{"compound": "BeO", "space_group": "P6₃/m", "method": "r2SCAN shifted to the HSE06 gap", "real part of the refractive index at 589 nm with the electric field perpendicular to c": 1.60, "n (E ∥ c, λ = 589 nm)": 1.61, "lab value": "BeO (P63mc): refractive index 1.7304 (single crystal, at 430 nm, in the basal plane, 295.55 K), refractive index 1.733 (single crystal, at 589 nm, along c, 298 K)"}
{"compound": "Y₂CoRu₃ (011̄2) surface", "space_group": "R3̄m", "method": "r²SCAN", "electron work function [eV]": 3.42}
{"compound": "VMoP", "space_group": "Pnma", "method": "r²SCAN", "principal EFG component Vzz at the V site [×10²¹ V/m²]": -1.58, "η of the EFG at V": 0.05, "magnitude of CQ(V) [MHz]": 1.99, "highest ν_NQR(V) [MHz]": 0.426, "principal EFG component Vzz at the Mo site [×10²¹ V/m²]": -4.04, "η of the EFG at Mo": 0.01}
{"compound": "BaCuPuSe₄", "space_group": "P2₁/m", "method": "r2SCAN+rVV10", "μ_Cu [μB]": -0.09, "μ_Pu [μB]": 4.53}